DFT results

DFT-LDA gives ordered Hg$_3$P$_{0.5}$Sb$_{0.5}$ (space group P$\bar{6}$m2) (remark: doubtful: it relaxed to a cell whose proportions differ from the given one's by over 8%) a unit cell volume (8 atoms) of 163.5 Å³.
r²SCAN predicts that Pb$_3$NSb (space group Pm$\bar{3}$m) has a unit cell volume (5 atoms) of 131.1 Å³.
rVV10 predicts that Co2B (space group I4/mcm) has a unit cell volume of 105.5 Å³ and a number of formula units Z of 4.
r2SCAN+D3(BJ)-ATM predicts that SiO$_2$ (space group P2$_1$/c) has a unit cell volume (Z = 8) of 327.0 Å³.
GGA-PBEsol gives Y$_3$AlGeO$_8$ (space group Cm) a unit cell volume of 335.5 Å³ and a number of formula units Z of 2.
TPSS gives SrHfO$_3$ (space group R$\bar{3}$c) a unit cell volume (hexagonal axes) of 413.6 Å³ and a number of formula units Z of 6.
r²SCAN gives TiFeCo$_2$ (space group Fm$\bar{3}$m) a unit cell volume of 197.4 Å³, a number of formula units Z of 4 and a volume per atom of 12.34 Å³.
DFT-LDA predicts that Ge$_2$Al$_2$O$_5$ (space group P$\bar{3}$m1) has a unit cell volume of 95.40 Å³ and a number of atoms in the cell of 9.
GGA-PBE predicts that Ca$_2$BiNbO$_6$ (space group P4/mmm) has a unit cell volume of 154.1 Å³ and a number of atoms in the cell of 10.
GGA-PBEsol predicts that TaAs2 (space group P-1) has a unit cell volume of 105.8 Å³ and a number of atoms in the cell of 6.
GGA-PBEsol predicts that L12 Ag$_3$Mg has a unit cell volume (Z = 1) of 67.91 Å³.
SevenNet-l3i5 (machine-learned potential) gives HfZr$_2$N$_3$ (space group P$\bar{3}$m1) a unit cell volume (Z = 1) of 72.55 Å³.
r²SCAN predicts that Fe$_2$Co$_2$Al (space group I4/mmm) has a unit cell volume of 115.5 Å³ and a number of formula units Z of 2.
PET-OMAD-S (machine-learned potential) predicts that ordered Cd$_{0.5}$Zn$_{0.5}$S$_{0.5}$Se$_{0.5}$ (space group P3m1) has a unit cell volume of 93.87 Å³, a number of atoms in the cell of 4 and a volume per atom of 23.47 Å³.
HSE predicts that Na2TiF6 (space group P-31m) has a unit cell volume (9 atoms) of 117.6 Å³.
PBE+D3(BJ) predicts that Sb$_3$AsSe$_3$ (space group R3m) has a unit cell volume (hexagonal axes, 21 atoms) of 600.8 Å³.
r2SCAN+rVV10 predicts that CsRuBrF$_5$ (space group P2$_1$/m) has a unit cell volume of 300.0 Å³ and a number of atoms in the cell of 16.
rev-vdW-DF2 gives TaWMoS6 (space group Cm) a unit cell volume (Z = 2) of 327.0 Å³ and a volume per atom of 18.16 Å³.
HSE gives Pb$_5$Se$_2$Te$_3$ (space group I4/mmm) a unit cell volume of 652.0 Å³ and a number of formula units Z of 2.
HSEsol gives Zr$_5$Ge$_3$ (space group P6$_3$/mcm) a unit cell volume of 307.5 Å³, a number of formula units Z of 2 and a volume per atom of 19.22 Å³.
GGA-PBEsol gives Ti$_4$Mn$_3$Ir (space group Pmmm) a unit cell volume of 105.6 Å³ and a number of formula units Z of 1.
HISS gives RbIF (space group I4/mmm) a unit cell volume of 366.3 Å³, a number of atoms in the cell of 12 and a volume per atom of 30.53 Å³.
SCAN gives C15 ZrCr2 (space group Fd-3m) a unit cell volume (Z = 8) of 393.8 Å³ and a volume per atom of 16.41 Å³.
mBEEF predicts that TaCr$_5$ (space group Cmmm) has a unit cell volume of 145.2 Å³ and a number of atoms in the cell of 12.